{"formula": "rhombohedral Hf₃IrZr₂", "sg": "R3̄m", "xc": "optB88-vdW", "unit cell volume (hexagonal axes) [Å³]": 382.3, "number of formula units Z": 3}
{"formula": "GeHf3Sn2N8", "sg": "Pm", "xc": "PBE", "unit cell volume [Å³]": 222.2, "number of atoms in the cell": 14, "volume per atom [Å³]": 15.87}